Calculated properties

YReNSeF2 (P-1) by r2SCAN+rVV10 → cell volume 789.1 Å³, number of formula units Z 8, volume per atom 16.44 Å³
MgBeZn₂Se₄ (P3m1) by r2SCAN+D3(BJ)-ATM → unit cell volume (Z = 1) 175.6 Å³
Ca3Mg7Ag4 (C2/m) by r2SCAN meta-GGA → cell volume (Z = 2) 666.4 Å³
Hf₂TiInC (P4/mmm) by PET-OMat-S (machine-learned potential) → unit cell volume (Z = 1) 86.97 Å³
Rb3Ca4F12 (Im-3) by r2SCAN meta-GGA → unit cell volume (38 atoms) 709.5 Å³, volume per atom 18.67 Å³
Pb2SeTe (R-3m) by PET-OMAD-S (machine-learned potential) → unit cell volume (hexagonal axes, 12 atoms) 370.3 Å³
L12 Pt₃In (Pm3̄m) by vdW-DF → unit cell volume 70.49 Å³, number of atoms in the cell 4
Zr₂Si₂TeS (P4mm) by DFT (PBEsol) → unit-cell volume 113.8 Å³, number of atoms in the cell 6, volume per atom 18.96 Å³
Li₄PbO₄ (Cmcm) by DFT (PBE) → volume of the conventional unit cell (Z = 4) 407.5 Å³
PtAu (Pm3̄m) by PET-MAD-S 1.6 (machine-learned potential) → unit cell volume 33.18 Å³, number of formula units Z 1
calcite-type FeBO₃ by DFT (PBE) → conventional cell volume (hexagonal axes) 275.1 Å³, number of atoms in the cell 30
Mg₄SSe₂Te (Fmm2) by r2SCAN meta-GGA → unit cell volume 860.3 Å³, number of formula units Z 4, volume per atom 26.88 Å³
CuC₄N₃ (Ima2) by SevenNet-0+D3(BJ) (machine-learned potential) (remark: doubtful: it relaxed to a cell whose proportions differ from the given one's by over 8%) → conventional cell volume 455.9 Å³, number of atoms in the cell 32
Ba₉FeO₁₀ (P3̄m1) by r2SCAN+U → unit-cell volume 427.8 Å³, number of atoms in the cell 20
YGeTe (P4/nmm) by r2SCAN meta-GGA → cell volume V 153.2 Å³, number of formula units Z 2, volume per atom 25.53 Å³
TiPd₂Ag (Fm3̄m) by DFT (PBEsol) → volume of the unit cell (Z = 4) 244.1 Å³, volume per atom 15.25 Å³
β-brass (CuZn) (Pm3̄m) by SevenNet-l3i5 (machine-learned potential) → unit cell volume (2 atoms) 25.93 Å³
Ga₆BSb₇ (R3m) by PET-MAD-S 1.6 (machine-learned potential) → unit cell volume (hexagonal axes, Z = 3) 1146 Å³
AgAlMo₂O₈ (P2) by DFT (PBE) → volume of the conventional unit cell 137.7 Å³, number of formula units Z 1, volume per atom 11.47 Å³
SrAg(CO3)2 (C2/c) by r2SCAN meta-GGA → unit cell volume (Z = 4) 542.8 Å³
TlAlP₂ (R3m) by PBE+D4 → volume of the unit cell (hexagonal axes) 283.7 Å³, number of formula units Z 3
LiScO₂ (I4₁/amd) by r2SCAN meta-GGA → cell volume V (Z = 4) 162.1 Å³
Bi₂CuO₄ (P4/ncc) by r2SCAN+U → cell volume (Z = 4) 423.1 Å³
Al₂SnO(BO₃)₂ (R32) by r2SCAN meta-GGA → conventional cell volume (hexagonal axes) 499.7 Å³, number of formula units Z 3